DFT results

Task: estimate the r2SCAN result for Ra₂SrNpO₆ (space group P2₁/c, No. 14).
Answer: cell volume V (Z = 2) 356.2 Å³

Q: What does LAK give for zinc-blende GaN (space group F-43m)?
A: The unit cell volume is 94.30 Å³, the number of atoms in the cell is 8 and the volume per atom is 11.79 Å³.

Q: What does PBE give for GeSi₂N₄ (space group Pm, No. 6)?
A: The conventional cell volume (14 atoms) is 160.1 Å³.

Q: What does PBEsol give for Zn₂SiSe₄ (space group Fd3̄m, No. 227)?
A: The conventional cell volume is 1163 Å³ and the number of atoms in the cell is 56.